Computed values

Na2TiWN4 (I-4) by r2SCAN -> cell volume V 235.8 Å³, number of formula units Z 2
tetragonal Ti8NiZn3 (P4/mmm) by r2SCAN -> cell volume V 187.9 Å³, number of atoms in the cell 12, volume per atom 15.66 Å³
TiCu3Ga4 (P4/mmm) by SevenNet-l3i5 (machine-learned potential) -> cell volume V (8 atoms) 115.7 Å³
monoclinic HfAu4Ag (C2/m) by r2SCAN -> cell volume V 216.8 Å³, number of atoms in the cell 12
monoclinic AgMo6Te6 (C2/m) by r²SCAN+D4 -> cell volume V (Z = 2) 658.1 Å³
trigonal Ca2Pt9B4 (P-3m1) by r2SCAN -> cell volume V (Z = 1) 233.7 Å³
Fr4KCl5 (Immm) by r²SCAN+rVV10 -> cell volume V (20 atoms) 823.4 Å³
tetragonal Cs2GeF4Br2 (I4/mmm) by r²SCAN+SOC -> cell volume V (Z = 2) 520.5 Å³
tetragonal SrNi2As2 (I4/mmm) by HSE06 (remark: doubtful: it relaxed to a cell whose proportions differ from the given one's by over 8%) -> cell volume V (10 atoms) 174.2 Å³
PtSeTe (P3m1) by PET-OMAD-S (machine-learned potential) -> cell volume V 65.91 Å³, number of formula units Z 1, volume per atom 21.97 Å³
hexagonal SrAuSb (P-6m2) by PBE -> cell volume V (3 atoms) 87.96 Å³
orthorhombic LiB6 (Cmmm) by r2SCAN -> cell volume V 207.5 Å³, number of formula units Z 4
tetragonal CaMgIn2Al (I-4m2) by r2SCAN -> cell volume V (Z = 2) 249.4 Å³
trigonal Nb2CS2 (P-3m1) by PBE -> cell volume V 88.85 Å³, number of atoms in the cell 5, volume per atom 17.77 Å³
Hf3Co4Ni2Si6 (Fmmm) by PET-OMat-S (machine-learned potential) -> cell volume V 804.7 Å³, number of atoms in the cell 60
La6As3PSe2 (C2/m) by HSE06 -> cell volume V 688.9 Å³, number of formula units Z 2
trigonal CuMg3AlS5 (P3m1) by HSE06 -> cell volume V (Z = 1) 180.9 Å³
tetragonal Bi2O2Te (I4/mmm) by r²SCAN+D4 -> cell volume V 200.6 Å³, number of formula units Z 2
rhombohedral KLiNb2O6 (R3) by MACE-MPA-0 (machine-learned potential) -> cell volume V (hexagonal axes, 30 atoms) 398.4 Å³
monoclinic K2CaCl6 (C2/m) by r²SCAN+rVV10 -> cell volume V (Z = 2) 512.3 Å³
tetragonal Ta4RhSi (I422) by MACE-MPA-0 (machine-learned potential) -> cell volume V (Z = 2) 201.4 Å³
monoclinic Ga2Al2Te5Se (Cm) by r²SCAN+D3(BJ) -> cell volume V 562.0 Å³, number of atoms in the cell 20
triclinic C18H22N2O10 (P-1) by r²SCAN+rVV10 -> cell volume V (52 atoms) 443.6 Å³, volume per atom 8.530 Å³
Ta5Cr4Ni (P4/mmm) by HSE06 -> cell volume V (Z = 1) 145.4 Å³, volume per atom 14.54 Å³